* Nb6Mo5Cu (space group Immm): PET-OMat-S (machine-learned potential) unit cell volume 401.5 Å³, number of formula units Z 2
* ZnMg3Cl8 (space group P1, No. 1): r2SCAN unit cell volume (12 atoms) 329.2 Å³
* Ti4AlAsN2 (space group P-6m2): PET-MAD-S 1.6 (machine-learned potential) unit cell volume 104.4 Å³, number of atoms in the cell 8
* TaNbBr5Cl3 (space group P1): PBE+D3(BJ) unit cell volume 273.6 Å³, number of formula units Z 1
* BiBa2Cs2I3 (space group R-3m, No. 166): r²SCAN+rVV10 unit cell volume (hexagonal axes, 24 atoms) 1215 Å³
* In3VO7 (space group R3m): PET-MAD-S 1.6 (machine-learned potential) unit cell volume (hexagonal axes) 486.8 Å³, number of formula units Z 3
* Bi2Au3 (space group P-3m1, No. 164): PBEsol unit cell volume (5 atoms) 118.1 Å³
* Co2La2O5 (space group Pmc2_1, No. 26): r2SCAN unit cell volume 245.3 Å³, number of formula units Z 2
* Ga2TeSe (space group P63mc): PBE+D3(BJ) unit cell volume 218.4 Å³, number of atoms in the cell 8
* antiperovskite SnCa3O: SOGGA unit cell volume (5 atoms) 108.8 Å³
* Mo4SSe7 (space group Pm, No. 6): r²SCAN+D3(BJ) unit cell volume 241.9 Å³, number of atoms in the cell 12, volume per atom 20.15 Å³
* CrBe2F6 (space group I4/m, No. 87): r²SCAN+U unit cell volume (36 atoms) 519.5 Å³
* BAl2AsSb2 (space group Cm): MACE-MPA-0 (machine-learned potential) unit cell volume 281.7 Å³, number of atoms in the cell 12
* AgMgRhF6 (space group P-31c): r2SCAN unit cell volume (Z = 2) 249.3 Å³
* A15 Nb3Ga (space group Pm-3n): r2SCAN unit cell volume 137.7 Å³, number of formula units Z 2
* VW2MoSi8 (space group P2/m): PET-MAD-S 1.6 (machine-learned potential) unit cell volume (12 atoms) 157.1 Å³
* In2Ru (space group P4/mmm): PBEsol unit cell volume 61.89 Å³, number of atoms in the cell 3
* IrCu (space group P-6m2): PBEsol unit cell volume (Z = 1) 26.02 Å³
* MnTa2 (space group I4/mmm, No. 139): OFR2 unit cell volume 91.56 Å³, number of formula units Z 2
* Sn2HfSc3C2 (space group P3m1, No. 156): r2SCAN unit cell volume 143.7 Å³, number of atoms in the cell 8, volume per atom 17.97 Å³
* CoBiSrSbO6 (space group R3, No. 146): r²SCAN+U unit cell volume (hexagonal axes, Z = 3) 388.2 Å³
* BaIr2Sb2 (space group I4/mmm): rev-vdW-DF2 unit cell volume 246.9 Å³, number of atoms in the cell 10
* In8P3As5 (space group R3m, No. 160): PET-MAD-S 1.6+D3(BJ) (machine-learned potential) unit cell volume (hexagonal axes) 1294 Å³, number of atoms in the cell 48, volume per atom 26.97 Å³
* Hf4BiS3 (space group P-6m2, No. 187): r2SCAN unit cell volume (8 atoms) 150.7 Å³